First-principles data

* Fe3Co3Pb2C2 (P-4m2): DFT-PBEsol cell volume (Z = 1) 112.9 Å³, volume per atom 11.29 Å³
* bcc vanadium: AM05 unit cell volume 25.86 Å³, number of atoms in the cell 2